Simulation summary

compound	functional	E_BP − E_VBM [eV]
chalcopyrite CdSnP2	an estimate of the branch point (r2SCAN+rVV10)	0.28